First-principles data

At the the study of adsorption in HSE06+D4 (starting from r²SCAN+rVV10's structures) level, the (010) surface of Ag2HgSiTeSe3 (Cm, #8) shows an adsorption energy of O by HSE06+D4 of 0.42 eV, an adsorption energy of S by HSE06+D4 of 0.41 eV and an adsorption energy of O less that of S by HSE06+D4 of 0.004 eV.
At the the study of adsorption in HSE06+D4 (starting from r²SCAN+rVV10's structures) level, the (10-1) surface of YBiS3 (P2_1/m, #11) shows an adsorption energy of O by HSE06+D4 of 1.28 eV, an adsorption energy of S by HSE06+D4 of -0.08 eV and an adsorption energy of O less that of S by HSE06+D4 of 1.36 eV.
According to the study of adsorption in HSE06+D4 (starting from r²SCAN's structures), the (100) surface of BaIr2Sb2 (P2_1/m, #11) has an adsorption energy of O by HSE06+D4 of 0.17 eV, an adsorption energy of C by HSE06+D4 of 2.61 eV and an adsorption energy of C less that of O by HSE06+D4 of 2.45 eV.